DFT results

We ran r2SCAN+rVV10 on amorphous La–Ga–Nb–O (15.9 at.% La, 13.7 at.% Ga, 7.4 at.% Nb and 63 at.% O) (remark: a learned potential made the glass; this method failed its lab check; its conductivities tend to be low) and found that its Allen-Feldman thermal conductivity at 300 K is 0.709 W/(m K) and its thermal diffusivity at 300 K is 0.317 mm²/s.
We ran r2SCAN+rVV10 on amorphous Ta–Al–Ti–O (12.6 at.% Ta, 12 at.% Al, 8.6 at.% Ti and 66.8 at.% O) (remark: a learned potential made the glass; this method failed its lab check; its conductivities tend to be low) and found that its Allen-Feldman thermal conductivity at 300 K is 0.855 W/(m K) and its thermal diffusivity at 300 K is 0.365 mm²/s.
We ran r2SCAN+rVV10 on amorphous Sn45In42Zn13 oxide (remark: a learned potential made the glass; this method failed its lab check; its conductivities tend to be low) and found that its Allen-Feldman thermal conductivity at 300 K is 0.825 W/(m K) and its thermal diffusivity at 300 K is 0.327 mm²/s.
When amorphous SiN:H (42.1 at.% Si, 50.2 at.% N and 7.7 at.% H, ρ = 2.9 g/cm³) is calculated with r2SCAN+rVV10 (remark: a learned potential made the glass; this method failed its lab check; its conductivities tend to be low), the Allen-Feldman thermal conductivity at 300 K is 1.32 W/(m K) and the thermal diffusivity at 300 K is 0.635 mm²/s.
We ran r2SCAN+rVV10 on amorphous Si–La–O–N (30.2 at.% Si, 9.5 at.% La, 31.3 at.% O and 28.9 at.% N) (remark: a learned potential made the glass; this method failed its lab check; its conductivities tend to be low) and found that its Allen-Feldman thermal conductivity at 300 K is 0.770 W/(m K) and its thermal diffusivity at 300 K is 0.400 mm²/s.
When amorphous Hf74Ti14La12 oxide is calculated with r2SCAN+rVV10 (remark: a learned potential made the glass; this method failed its lab check; its conductivities tend to be low), the Allen-Feldman thermal conductivity at 300 K is 0.807 W/(m K) and the thermal diffusivity at 300 K is 0.324 mm²/s.
When amorphous Hf–Y–Mg–O–N (24.8 at.% Hf, 8 at.% Y, 7.2 at.% Mg, 42 at.% O and 18 at.% N) is calculated with r2SCAN+rVV10 (remark: a learned potential made the glass; this method failed its lab check; its conductivities tend to be low), the Allen-Feldman thermal conductivity at 300 K is 0.784 W/(m K) and the thermal diffusivity at 300 K is 0.322 mm²/s.
When amorphous Sb20Si16Se64 is calculated with r2SCAN+rVV10 (remark: a learned potential made the glass; this method failed its lab check; its conductivities tend to be low), the Allen-Feldman thermal conductivity at 300 K is 0.143 W/(m K) and the thermal diffusivity at 300 K is 0.114 mm²/s.
We ran r2SCAN+rVV10 on amorphous Hf–La–Al–O–N (19.4 at.% Hf, 13.2 at.% La, 6.2 at.% Al, 48.4 at.% O and 12.9 at.% N) (remark: a learned potential made the glass; this method failed its lab check; its conductivities tend to be low) and found that its Allen-Feldman thermal conductivity at 300 K is 0.744 W/(m K) and its thermal diffusivity at 300 K is 0.329 mm²/s.
When amorphous Ta–Hf–Ge–O (12.8 at.% Ta, 10.3 at.% Hf, 8.1 at.% Ge and 68.8 at.% O) is calculated with r2SCAN+rVV10 (remark: a learned potential made the glass; this method failed its lab check; its conductivities tend to be low), the Allen-Feldman thermal conductivity at 300 K is 0.646 W/(m K) and the thermal diffusivity at 300 K is 0.290 mm²/s.
We ran r2SCAN+rVV10 on amorphous Ti–Pb–O (23.4 at.% Ti, 14.9 at.% Pb and 61.7 at.% O) (remark: a learned potential made the glass; this method failed its lab check; its conductivities tend to be low) and found that its Allen-Feldman thermal conductivity at 300 K is 0.696 W/(m K) and its thermal diffusivity at 300 K is 0.310 mm²/s.
We ran r2SCAN+rVV10 on amorphous Al–Ti–O (34.4 at.% Al, 4.7 at.% Ti and 60.9 at.% O) (remark: a learned potential made the glass; this method failed its lab check; its conductivities tend to be low) and found that its Allen-Feldman thermal conductivity at 300 K is 1.52 W/(m K) and its thermal diffusivity at 300 K is 0.605 mm²/s.
We ran r2SCAN+rVV10 on amorphous Hf–Al–O (19.8 at.% Hf, 16.2 at.% Al and 64 at.% O) (remark: a learned potential made the glass; this method failed its lab check; its conductivities tend to be low) and found that its Allen-Feldman thermal conductivity at 300 K is 0.897 W/(m K) and its thermal diffusivity at 300 K is 0.350 mm²/s.
We ran r2SCAN+rVV10 on amorphous GeS (atomic ratio Ge:S = 41:59) (remark: a learned potential made the glass; this method failed its lab check; its conductivities tend to be low) and found that its Allen-Feldman thermal conductivity at 300 K is 0.226 W/(m K) and its thermal diffusivity at 300 K is 0.154 mm²/s.